Calculated properties

## WC-type NbN (P-6m2)
DFT-r2SCAN results
unit cell volume (Z = 1): 21.72 Å³
volume per atom: 10.86 Å³